{"compound": "SrPd2P2", "space_group": "P4/mmm, tetragonal", "method": "PET-OMat-S (machine-learned potential)", "unit cell volume (5 atoms) [Å³]": 90.66}
{"compound": "MgZr4C4O", "space_group": "I4/m, tetragonal", "method": "r²SCAN", "unit-cell volume [Å³]": 254.8, "number of atoms in the cell": 20, "volume per atom [Å³]": 12.74}
{"compound": "LaCoGa2", "space_group": "Cmcm", "method": "PET-OMat-S (machine-learned potential)", "unit-cell volume [Å³]": 317.6, "number of atoms in the cell": 16, "volume per atom [Å³]": 19.85}
{"compound": "Nb2Ni5Cu", "space_group": "Pm, monoclinic", "method": "r²SCAN", "cell volume [Å³]": 97.68, "number of formula units Z": 1}
{"compound": "Ba4SbAs", "space_group": "Cmcm, orthorhombic", "method": "GAM", "unit cell volume [Å³]": 1060, "number of formula units Z": 4}
{"compound": "SrZn2N2", "space_group": "P-3m1, trigonal", "method": "PBE+rVV10L", "volume of the unit cell [Å³]": 68.43, "number of formula units Z": 1}
{"compound": "Rb6Au3O", "space_group": "R-3", "method": "r²SCAN", "unit cell volume (hexagonal axes, Z = 6) [Å³]": 2522}
{"compound": "rhombohedral double perovskite lead scandium tantalate", "method": "PBE", "unit cell volume (hexagonal axes, 30 atoms) [Å³]": 417.9}
{"compound": "Rh", "space_group": "Fm-3m", "method": "PBE", "volume of the unit cell [Å³]": 56.58, "number of atoms in the cell": 4}
{"compound": "Y2IrSn", "space_group": "P4/mmm, tetragonal", "method": "r²SCAN", "unit cell volume [Å³]": 93.52, "number of formula units Z": 1}
{"compound": "Zr3Ag2AuAl3", "space_group": "P-62m, hexagonal", "method": "HSE06", "cell volume (9 atoms) [Å³]": 167.6, "volume per atom [Å³]": 18.62}
{"compound": "ScAuSb", "space_group": "F-43m, cubic", "method": "r²SCAN", "unit cell volume [Å³]": 280.1, "number of formula units Z": 4}